Calculated properties

| crystal | space group | method | result |
|---|---|---|---|
| InTl2NaBr4 | P2/m | r2SCAN meta-GGA | cell volume (8 atoms) 275.8 Å³ |
| NaK5S3 | P-62m | r2SCAN meta-GGA | cell volume (Z = 1) 293.3 Å³ |
| SnTi4SiC2 | P-6m2 | r2SCAN meta-GGA | cell volume 111.0 Å³; number of formula units Z 1 |
| Sn3Mg4S7 | Imm2 | r2SCANh | cell volume (Z = 2) 586.6 Å³ |
| ordered In0.6Al0.4P0.8As0.2 | Imm2 | PET-OMat-S (machine-learned potential) | cell volume (20 atoms) 491.1 Å³ |
| rock-salt RbBr | Fm-3m | HSEsol | cell volume (Z = 4) 320.5 Å³ |
| Zn2Cu2AgAu2 | C2/m | HSE06 hybrid DFT | cell volume 210.6 Å³; number of atoms in the cell 14 |
| AuAg4Al | Cmmm | r2SCAN+SOC | cell volume 201.8 Å³; number of formula units Z 2 |
| ThGeS | I4/mmm | DFT (PBEsol) | cell volume 259.9 Å³; number of atoms in the cell 12 |
| Ba2VSe3S | P21 | DFT (PBEsol) | cell volume 395.6 Å³; number of formula units Z 2 |
| Ba2CN2BrCl | Cm | DFT-LDA | cell volume 332.5 Å³; number of atoms in the cell 14; volume per atom 23.75 Å³ |
| Al2GaP3 | Imm2 | r2SCAN+rVV10 | cell volume 243.5 Å³; number of atoms in the cell 12; volume per atom 20.29 Å³ |
| In3Cu2RhMg3 | P-62m | r2SCAN meta-GGA | cell volume (9 atoms) 161.3 Å³; volume per atom 17.92 Å³ |
| Ni2PdC2 | Cmcm | DFT (PBE) | cell volume 423.2 Å³; number of atoms in the cell 40 |
| Na2In3Bi3 | P3m1 | r2SCAN meta-GGA | cell volume (Z = 1) 262.4 Å³ |
| V3AsCl3 | R-3m | r2SCAN+rVV10 | cell volume (hexagonal axes, Z = 3) 407.6 Å³ |
| NbW | Cmmm | PET-MAD-S 1.6 (machine-learned potential) | cell volume (Z = 2) 67.68 Å³ |
| VZrSe4 | P2/m | rev-vdW-DF2 | cell volume (6 atoms) 133.4 Å³; volume per atom 22.23 Å³ |
| Bi2La | Cmce | DFT (PBEsol) | cell volume 763.1 Å³; number of formula units Z 8 |
| cadmium hafnate | Cm | DFT (PBE) | cell volume 257.9 Å³; number of atoms in the cell 20 |
| Ga2Cr3TiC2 | P3m1 | r2SCAN meta-GGA | cell volume 98.48 Å³; number of formula units Z 1 |
| VBiF6 | R-3 | r2SCAN meta-GGA | cell volume (hexagonal axes, 24 atoms) 358.4 Å³ |
| URu2Si2 | I4/mmm | r2SCAN+D3 | cell volume (Z = 2) 163.3 Å³; volume per atom 16.33 Å³ |
| TiNbRuAl5 | P4/mmm | optB88-vdW | cell volume (Z = 1) 125.2 Å³ |